Computed values

Crystal, Symmetry, Functional, Result
Pb4O3Br2, P42/mcm, PBE, volume of the conventional unit cell 446.9 Å³; number of formula units Z 2; volume per atom 24.83 Å³
T12-Si, -, r²SCANh, volume of the conventional unit cell (12 atoms) 249.1 Å³
Mg4Hg3O7, I4/mmm, r²SCAN, volume of the conventional unit cell 336.7 Å³; number of atoms in the cell 28
NaLaS2, P2/m, PBEsol, volume of the conventional unit cell (Z = 3) 296.3 Å³
EuMg2Al2N4, Cm, r²SCAN, volume of the conventional unit cell 220.3 Å³; number of formula units Z 2
Sc2OsNi, P4/mmm, r²SCAN, volume of the conventional unit cell (Z = 1) 64.23 Å³; volume per atom 16.06 Å³
La2TlTe, Cmcm, PET-MAD-S 1.6 (machine-learned potential), volume of the conventional unit cell 532.5 Å³; number of atoms in the cell 16
Mn2Fe5Al, I4/mmm, MACE-MPA-0 (machine-learned potential), volume of the conventional unit cell (Z = 2) 183.5 Å³
ScS2, C2/m, PBEsol, volume of the conventional unit cell 227.4 Å³; number of formula units Z 4; volume per atom 18.95 Å³
RbNaZn2P2, P4mm, PET-MAD-S 1.6 (machine-learned potential), volume of the conventional unit cell 135.5 Å³; number of atoms in the cell 6
Ba2AuSb, Fm-3m, vdW-DF3-opt1, volume of the conventional unit cell 539.2 Å³; number of atoms in the cell 16
Ca3CdO2S2, Pmm2, PBEsol, volume of the conventional unit cell (Z = 1) 146.0 Å³